Simulation summary

crystal, symmetry, theory, result
ordered ScTe0.5S0.5, R3m, r2SCAN meta-GGA, "cell volume (hexagonal axes, 12 atoms) 254.5 Å³"
Cs2H4KRb, Cmmm, HSE06 hybrid DFT, cell volume 470.1 Å³; number of formula units Z 2
As2CaPd, Cmcm, r2SCAN meta-GGA, cell volume (Z = 4) 333.6 Å³
Cs4F10Fe3, Cmce, r2SCAN+U, cell volume 1290 Å³; number of formula units Z 4; volume per atom 18.97 Å³
NaO3W, Pm-3m, r2SCAN+rVV10, cell volume 57.90 Å³; number of formula units Z 1
MoZn6Zr, P4/mmm, r2SCAN meta-GGA, cell volume 123.5 Å³; number of formula units Z 1; volume per atom 15.44 Å³
F5Li3Pd, Cmcm, r2SCAN meta-GGA, cell volume (Z = 4) 373.3 Å³; volume per atom 10.37 Å³
CaCdPb, P-62m, r2SCAN meta-GGA, cell volume (9 atoms) 249.3 Å³
C2La3Sn, I4/mmm, r2SCAN meta-GGA, cell volume (12 atoms) 298.6 Å³; volume per atom 24.88 Å³
alpha′-Ag3In, Pm-3m, GGA-PBEsol, cell volume 70.85 Å³; number of formula units Z 1
As2BaCePt2, P-3m1, r2SCAN meta-GGA, cell volume (6 atoms) 143.1 Å³
ordered Ta0.5Nb0.5PtS0.5Se3.5, Pm, PBE+D3(BJ), cell volume (12 atoms) 245.3 Å³
SiC (silicon carbide), P42/mnm, r2SCAN meta-GGA, cell volume 85.98 Å³; number of atoms in the cell 8; volume per atom 10.75 Å³
CMoW, I-4m2, r2SCAN meta-GGA, cell volume 147.6 Å³; number of formula units Z 4; volume per atom 12.30 Å³
In2Sb2Sn3, Pnnm, r2SCAN+rVV10, cell volume 388.5 Å³; number of formula units Z 2; volume per atom 27.75 Å³
MnOs, Pmma, r2SCAN meta-GGA, cell volume 53.76 Å³; number of formula units Z 2
CsOTe2Ti2, P4/mmm, r2SCAN meta-GGA, cell volume (Z = 1) 154.6 Å³
Sc12Se24Sr5Te, P1, HSEsol, cell volume (Z = 1) 1123 Å³
SbTe2Y3, Immm, DFT-LDA, cell volume (Z = 2) 330.9 Å³
Rb3LaPu2O9, P3m1, r2SCAN meta-GGA, cell volume 252.1 Å³; number of formula units Z 1; volume per atom 16.81 Å³
Li5Tl2, R-3m, r2SCAN meta-GGA, "cell volume (hexagonal axes, 21 atoms) 389.1 Å³"
AlIn2N2Sb, P3m1, r2SCAN+SOC, cell volume (Z = 2) 229.3 Å³; volume per atom 19.10 Å³
CuHg(SeO3)2, P21/c, PBE0, cell volume (Z = 4) 613.2 Å³
ordered Mg0.2Cd0.8Te, I-4m2, r2SCAN+rVV10, cell volume (20 atoms) 687.8 Å³